Simulation summary

We ran DFT-LDA on InS [P6₃/mmc, No. 194] and found that its unit cell volume is 198.9 Å³ and its number of atoms in the cell is 8. We ran r2SCAN+rVV10 on K4TiO4 [P-1] and found that its unit cell volume (18 atoms) is 334.7 Å³ and its volume per atom is 18.59 Å³. When NaAg₂BiBr₃Cl₃ [P1, No. 1] is calculated with PET-OMat-S (machine-learned potential), the unit cell volume is 296.9 Å³, the number of formula units Z is 1 and the volume per atom is 29.69 Å³. When MgTaVRh3Sb3 [Cm] is calculated with SCAN, the unit cell volume (Z = 2) is 338.0 Å³ and the volume per atom is 18.78 Å³. When In₃AlSb₂As₂ [Amm2, No. 38] is calculated with PET-OMAD-S (machine-learned potential), the unit cell volume is 478.1 Å³ and the number of formula units Z is 2. We ran vdW-DF2 on MgCdPbHgSe₄ [I4̄, No. 82] and found that its conventional cell volume (16 atoms) is 546.4 Å³. We ran SevenNet-0 (machine-learned potential) on GeSiCSn [Pmm2, No. 25] (remark: doubtful: it relaxed to a cell whose proportions differ from the given one's by over 8%) and found that its unit-cell volume (4 atoms) is 71.59 Å³. When Pd₃Cu [P4/mmm, No. 123] is calculated with PET-OMat-S (machine-learned potential), the unit cell volume (Z = 1) is 57.87 Å³. When L12 NbCo3 [Pm-3m] is calculated with HSE, the cell volume (4 atoms) is 46.02 Å³. We ran r²SCAN on Cs₄CaMg₃F₁₂ [R3̄m, No. 166] and found that its volume of the unit cell (hexagonal axes) is 1007 Å³ and its number of atoms in the cell is 60. We ran r²SCAN on CoNiCu2 [P3m1] and found that its unit cell volume (Z = 1) is 44.29 Å³. When TiFeIrAl [F-43m] is calculated with r²SCAN, the unit-cell volume is 210.2 Å³ and the number of atoms in the cell is 16. When YPt₂Si₂ [P4/nmm, No. 129] is calculated with GGA-PBEsol, the volume of the conventional unit cell (Z = 2) is 168.8 Å³. When Zr3Co4Zn [R-3m] is calculated with MACE-MPA-0 (machine-learned potential), the unit cell volume (hexagonal axes) is 360.4 Å³ and the number of formula units Z is 3. We ran r²SCAN on MnFe₅Zr₂F₂₅ [Pmm2, No. 25] and found that its volume of the unit cell (Z = 1) is 514.1 Å³ and its volume per atom is 15.58 Å³. When Ta₂O₄(CO₃) [P2/m, No. 10] is calculated with r²SCAN, the unit cell volume (20 atoms) is 252.2 Å³ and the volume per atom is 12.61 Å³.